DFT results

Crystal; Case; Functional; Molecular-field Néel point (HSE06 fit to ordered spin states) [K]; Curie-Weiss temperature from HSE06 energy mapping [K]; Magnon bandwidth W from a fit to HSE06 energies of magnetic configurations [meV]; Spin-wave velocity vsw from exchange constants fitted to magnetic orders in HSE06 [km/s]
orthorhombic perovskite CaO3V; transition: Néel; HSE06 fit to orders; 162; -107; 98; 40.4